Calculated properties

1. ordered MgTe0.75Se0.25 in P-4m2, holes: r²SCAN + SOC maximum PF/τ at 300 K 7.2 ×10¹⁰ W/(m K² s), maximum PF/τ at 600 K 22 ×10¹⁰ W/(m K² s), maximum PF/τ at 900 K 39 ×10¹⁰ W/(m K² s)
2. Y2MnGe4O12 in Cmme: r²SCAN+U average volume per atom 12.9 A^3/atom
3. LaCuGa2Al4 in P4/mmm, keeping the LaAuGa2Al4 lattice: r2SCAN phonon-limited basal-plane resistivity at 300 K 22.01 μΩ-cm, ρph(300 K) along c 31.94 μΩ-cm, λ 0.317, 300 K electron mean free path 10.77 nm
4. La2Rh4CuP3 in P-4m2: r2SCAN unscreened free-carrier plasma energy ħω_p 3.03 eV, minimum Drude plasma frequency over polarization directions 1.97 eV, lowest-energy plasmon 15.04 eV, opaque-surface solar absorptance α_sol 48 %, visible light transmittance of a 10 nm film 28 %, width of the photon-energy range with hyperbolic dispersion 0.00 eV
5. Ge3Se2Te in P21/m, (010) slab, 10.1 Å thick: HSE06 theoretical band gap 0.69 eV
6. (SF3)(BF4) in Pnma: HSE06 theoretical band gap 7.58 eV
7. Tl2CdI2Cl2 in I4/mmm: r²SCAN+rVV10 occupation n_6s per Tl atom 2.0, Tl 6s-band center vs. VBM (occupied states) -3.50 eV, occupation n_6p per Tl atom 0.8, occupation n_4d per Cd atom 10, Cd 4d-band center vs. VBM (occupied states) -7.53 eV, occupation n_5p per I atom 5.4
8. ordered Hf0.5Zr0.5O2 in Pc, Si_Hf-Va_O pair, ordered alloy: HSE06 Eb (Fermi level at the host's own trapped hole's level, energy cost of separating the pair) 0.69 eV, Eb (EF = Ev + Eg/2, energy cost of separating the pair) 1.37 eV, Eb (neutral defects, energy cost of separating the pair) 0.70 eV
9. Cd2SnPbPSb3 in P1: r2SCAN lowest Γ-point phonon frequency excluding acoustic modes (imaginary reported as negative) 35.20 cm-1
10. Sr3Nd8Ni8Sb8Te3 in Imm2: HSE06 (remark: 4f levels left out) theoretical band gap 0.42 eV
11. BaCoF5 in C2/m: HSE06 largest sphere-integrated Co moment magnitude 3.14 μB, largest sphere-integrated F moment magnitude 0.15 μB
12. Ta3W/a-Al2O3 interface: r²SCAN with HSE06 band edges (remark: a learned potential made the glass; doubtful) p-type Schottky barrier 4.51 eV
13. InNb3O9 in P21, holes: HSE06 + SOC (remark: The holes are so heavy that they may hop rather than move in bands, which the calculation assumes) thermoelectric power (TEP) at 600 K with doping of 1e+18 per cubic centimetre 830 uV/K, thermoelectric power (TEP) at 600 K with doping of 1e+19 per cubic centimetre 632 uV/K, thermoelectric power (TEP) at 600 K with doping of 1e+20 per cubic centimetre 434 uV/K, thermoelectric power (TEP) at 600 K with doping of 1e+21 per cubic centimetre 236 uV/K
14. aluminum nitride–Ga0.1875Al0.8125N heterointerface, coherently strained to (0001)-oriented Ga0.1875Al0.8125N: HSE06 + SOC CBM of the second layer relative to the first layer -0.365 eV, theoretical Eg(first layer) 5.531 eV, theoretical Eg(second layer) 5.086 eV
15. Fe0.62Mo0.1W0.08B0.2 metallic glass: r2SCAN (remark: a learned potential made the glass) density 8.99 g/cm^3
16. Ta2Nb2MoSe10 in Cm, Sb_Se (site 8 of 10), 1 out of 30: r²SCAN+D3(BJ) substitution energy 2.16 eV
17. BaAu2P4 in Fddd: r²SCAN shifted to the HSE06 gap theoretical E_onset − Eg 0.63 eV, threshold energy for direct absorption of 10 per micrometer 2.00 eV, direct optical absorption coefficient α at λ = 589 nm 16 per μm, η_max of an ideal 0.5 μm thick solar cell (direct transitions only) 13.5 %
18. Pt2Cd3 in P-3m1: LDA average volume per atom 18.7 A^3/atom
19. Ti2Pt2InBi in I-42d, at 600 kelvin: r2SCAN κL 4.0 W m⁻¹ K⁻¹, phonon thermal conductivity of the isotopically pure crystal 4.0 W m⁻¹ K⁻¹, lattice thermal conductivity κL for 100 nm grains 2.4 W m⁻¹ K⁻¹, lattice thermal diffusivity αL 2.0 mm²/s, volumetric heat capacity at constant volume 1.99 MJ/(m³ K), heat-capacity-weighted anharmonic linewidth (% of frequency) 1.5
20. CuAuAl2S4 in I-42m: r2SCAN Al quadrupolar coupling magnitude 3.64 MHz, highest NQR transition frequency for Al 1.09 MHz, EFG Vzz (S) -4.77 ×10²¹ V/m², EFG asymmetry (S) 0.60, S quadrupolar coupling magnitude 8.00 MHz, highest NQR transition frequency for S 4.23 MHz
21. Cu(OH)F (copper hydroxide fluoride) in P21/c: r²SCAN+rVV10 (remark: without LO-TO splitting) highest Γ-point phonon frequency 3167 cm-1
22. CsKIn2O2 in Cm, +1.2% shear strain between [001] and [010]: r2SCAN theoretical band gap 1.03 eV
23. MnCuAu6 in C2/m: r2SCAN total magnetic moment per atom 0.00 Bohr magnetons per atom
24. Ce2Cl5F2 in Cmmm: HSE06 largest sphere-integrated Ce moment magnitude 0.52 μB
25. AgBi2Se3Cl in P21/m, electron self-trapping: r²SCAN+rVV10 (remark: no self-trapped carrier was found) trapping energy E_trap 0.00 eV
26. RbCoFe2Cl8 in P-1: r²SCAN+U+rVV10 total magnetic moment per atom 0.50 Bohr magnetons per atom
27. FeN (iron mononitride) in F-43m: PBEsol+U ε_inf 15.8, ε0 − ε∞ 6.16, index of refraction (n) 3.97, birefringence Δn 0.000, R (below Eg) 0.357, high-frequency polarizability α∞ 4.44 Å³ per formula unit
28. Ba2GeTe2Se2 in P21/m, N_Se, growth conditions giving the lowest defect formation energy: r²SCAN+rVV10 with HSE06 band edges (remark: further charges may be stable) formation energy (EF = Eg/2) 2.91 eV
29. BiCr2GeO8 in Cmmm: r²SCAN+U EFG Vzz (Bi) 26.8 ×10²¹ V/m², EFG asymmetry (Bi) 0.33, Bi quadrupolar coupling magnitude 274 MHz, highest NQR transition frequency for Bi 45.2 MHz, EFG Vzz (Cr) -2.55 ×10²¹ V/m², EFG asymmetry (Cr) 0.67
30. Mg2Ti3O8 in P63mc: HSE06 theoretical direct gap Eg^dir 4.53 eV
31. TlGa3Al2P6 in P3m1: PBEsol average volume per atom 21.3 A^3/atom
32. FeRhO2(SO4) in Fddd: r²SCAN+U+rVV10 average volume per atom 11.5 A^3/atom